Within HSE, InTl2KCl4 in I4/mmm is found to have a calculated VBM–CBM gap of 2.0 eV.
CuAu-ordered Ga0.5Al0.5N (+1.6% isotropic strain within the (001) plane) was studied in HSE, where its calculated VBM–CBM gap equals 4.1 eV.
KNaB2H8 in R-3m was studied in r2SCAN+rVV10, where its average volume per atom equals 10 A^3/atom.
Within r2SCAN+rVV10, TlCsCl2 in Imma is found to have an average volume per atom of 32 A^3/atom.
Within LDA, the (11-20) ordered Cd0.5Mg0.5Te surface in P3m1 (film 11.4 angstroms in thickness) is found to have a conduction band minimum below the vacuum level of 3.7 eV.
Within r²SCAN, AlGaIn2P4 in Cm is found to have an average of the 4 shortest interatomic distances from the P site of 2.459 Å.
Within r2SCANh, WRb4O5 in I4 is found to have a formation energy of -2.0 eV/atom.
VTaC2 in P-6m2 was studied in r²SCAN, where its lowest Γ-point phonon frequency excluding acoustic modes (imaginary reported as negative) equals 130.9 1/cm.
In experiments on CrBr2 (monoclinic, C2/m), the formation enthalpy is -302.1 kJ/mol (298 K). CrBr2 (chromium dibromide) in P21/c was studied in r2SCAN+rVV10, where its formation energy equals -1.0 eV/atom.
Within r2SCAN+rVV10, BeNaBr3 in C2/c is found to have a total magnetic moment per atom of 0.0 μ_B/atom.
Within r²SCAN, CdKP in P63/mmc is found to have a mass per unit volume of 3.64 g/cm3, a decomposition energy ΔEd (compound minus competing phases) of -91 meV/atom and a cohesive energy Ec of 2.25 eV/atom.
Within GGA-PBE, Ti3Ni2 in P-3m1 (on the lattice of Al3Ni2) is found to have an electronic density of states near the Fermi level (within about 0.2 eV) of 1.337 states/eV per atom, a spin polarization ratio near the Fermi energy of 6.46 % and a maximum atom-resolved spin moment of 0.514 μ_B.
BaSi2S5 in Fd-3m was studied in DD-r2SCANH with spin-orbit coupling, where its smallest vertical gap relative to the band gap Eg, both from DD-r2SCANH equals 0.06 eV.
Within GGA-PBEsol, Sn2ZnNa6 in C2/m is found to have an electronic density of states near the Fermi level (within about 0.4 eV) of 0.176 states/eV per atom.
AlMn3RbO8 in R-3m was studied in r2SCAN+rVV10, where its bulk elastic modulus equals 64 GPa.
Li2VBeH6 in P-1 was studied in r²SCAN, where its decomposition energy ΔEd (compound minus competing phases) equals 30 meV/atom.
When Li4SiO4 (orthorhombic) is measured, the density is 2.39 g/cm³ (299 K). Within r²SCAN, Li4SiO4 (tetralithium orthosilicate) in Cmcm is found to have a mass per unit volume of 2.48 g/cm3, a decomposition energy ΔEd (compound minus competing phases) of -33 meV/atom and a cohesive energy Ec of 5.03 eV/atom.
layered lithium niobite was studied in GGA-PBE, where its shear modulus μ equals 98 GPa and its Young's modulus equals 242 GPa.
Within GGA-PBEsol, ThAsTe in I4/mmm is found to have a phonon-limited resistivity along the most conductive direction at room temperature of 51.39 μΩ cm, a ratio of the resistivity along the least conductive direction to that along the most conductive of 3.30, a phonon-limited electrical resistivity at 77 K from the Ziman formula of 15.35 μΩ cm, a temperature coefficient of resistivity (TCR) due to electron-phonon scattering at room temperature of 0.34 % per K, an electron mean free time in the Drude model at room temperature of 5.0 fs and a DFT-PBEsol intraband plasma frequency of 3.83 eV.
Within RPBE, TiNb2CN2 in I4/mmm is found to have an electronic density of states near the Fermi level (within about 0.2 eV) of 0.356 states/eV per atom.
As measured, Rh on Si has a Schottky barrier for electrons of 0.72 eV ((111) face, n-type Si, polycrystalline metal, I-V). Within LDA, Rh/Si(110) is found to have an electron barrier height of 0.896 eV, a log10 of the density of states at midgap of 14.53 per eV and cm² and a work of separation W_sep of 6.70 J/m^2.
Sn3Au5Gd4 in P-43m was studied in r²SCAN, where its average volume per atom equals 25 A^3/atom.
A sheet of beta-MgCl2 in P-3m1 (4 layers) was studied in SevenNet-l3i5+D3(BJ) (machine-learned potential), where its energy of cleavage equals 0.2 J/m^2.
K3CuW2O8 in C2/c (no spin) was studied in r²SCAN, where its calculated VBM–CBM gap equals 3.9 eV.